Calculated properties

r2SCAN gives the (111) surface of Sc6Ni8Ru8Si7 [Fm-3m] (no spin) a surface energy of 2.1 J m-2. r2SCAN predicts that Sn3Pt4Sr2As [P-4m2] has a plasma frequency of 4.37 eV, a Fermi-surface rms average of vF of 6.28 ×10⁵ m/s, a product of resistivity and mean free path of 16.7 ×10⁻¹⁶ Ω m², a ħω_p,min of 2.13 eV, a max. plasma freq. of 5.14 eV and a resistivity–mean free path product along the best axis of 12.0 ×10⁻¹⁶ Ω m². GFN1-xTB (tight binding) predicts that MoW3S5Se3 [P3m1] (+0.8% strain applied along the [11-20] axis) (remark: doubtful: it relaxed to a cell whose proportions differ from the given one's by over 8%) has a lowest Γ-point phonon frequency excluding acoustic modes (imaginary reported as negative) of 14.57 cm⁻¹. PET-MAD-S 1.6 (machine-learned potential) predicts that SrBi2O6 [P-31m] has a lowest Γ-point phonon frequency excluding acoustic modes (imaginary reported as negative) of 87.58 cm⁻¹.